LDA+SOC run on CaMgAsH (P4/nmm) finished: volume of the unit cell = 136.0 Å³, number of atoms in the cell = 8
r2SCAN+U run on MnLiF₅ (Pmmn, no. 59) finished: volume of the conventional unit cell = 171.1 Å³, number of atoms in the cell = 14, volume per atom = 12.22 Å³
BLYP run on IrSe2 (Pnma) finished: unit cell volume = 517.9 Å³, number of formula units Z = 8
r2SCAN+rVV10 run on Hf₂B₃ (Cmcm, no. 63) finished: unit cell volume = 220.2 Å³, number of atoms in the cell = 20, volume per atom = 11.01 Å³
DFT-r2SCAN run on Ga₈Co₂Tc (Cmmm, no. 65) finished: conventional cell volume (22 atoms) = 359.9 Å³
DFT (LDA) run on Cr₅TlSe₈ (C2/m, no. 12) finished: volume of the unit cell = 515.2 Å³, number of formula units Z = 2
HSE06+D3 run on (NF3)(CF4) (R3m) finished: cell volume (hexagonal axes, 27 atoms) = 466.3 Å³
DFT-r2SCAN run on Fe3MnB2 (Fmm2) finished: unit cell volume (Z = 4) = 224.1 Å³
DFT-PBE run on Rb4P3Br3 (Cm) finished: unit-cell volume (20 atoms) = 938.2 Å³
DFT-r2SCAN run on GaMg₂CuS₄ (I-42m, no. 121) finished: volume of the conventional unit cell = 329.6 Å³, number of formula units Z = 2
vdW-DF-C09 run on ordered YSb₀.₇₅As₀.₂₅ (Pm-3m, no. 221) finished: unit cell volume (8 atoms) = 221.0 Å³
DFT-r2SCAN run on Ga₂Co₂Mn (P-3m1, no. 164) finished: conventional cell volume = 68.90 Å³, number of atoms in the cell = 5
PET-OMat-S (machine-learned potential) run on MgPbBi2 (P4/mmm) finished: unit cell volume (Z = 1) = 118.6 Å³
DFT-r2SCAN run on Li₄GeSe₄ (Fmm2, no. 42) finished: unit cell volume (36 atoms) = 796.0 Å³, volume per atom = 22.11 Å³
DFT-PBEsol run on ScLa₅O₉ (P3m1, no. 156) finished: cell volume (15 atoms) = 231.2 Å³
DFT-PBEsol run on CoNi2Cu2 (C2) finished: unit cell volume = 107.4 Å³, number of formula units Z = 2